Calculated properties

crystal	space group	method	remark	mixing enthalpy with respect to I4/mmm Cs3Ag2Cl2Br3 and I4/mmm Cs3Au2Cl2Br3 [meV atom⁻¹]
tetragonal AgAuBr3Cl2Cs3	I4mm, No. 107	DFT (PBEsol)	doubtful: the cell and its end members may not have kept one structure	0.680